Simulation summary

At the LDA level, AsGa₂InSb₂ (Imm2) shows a unit cell volume of 333.1 Å³ and a number of atoms in the cell of 12.
At the HSEsol level, Be₈P₁₆Si₄Sn₃V (I4̄) shows a volume of the unit cell of 1125 Å³ and a number of formula units Z of 2.
According to PET-OMat-S (machine-learned potential), Cu₃Pt (P6̄m2) has a conventional cell volume (Z = 1) of 52.19 Å³.
According to r2SCAN, Ba₂P₄SiTi (Cmc2₁) has a unit cell volume of 862.1 Å³ and a number of atoms in the cell of 32.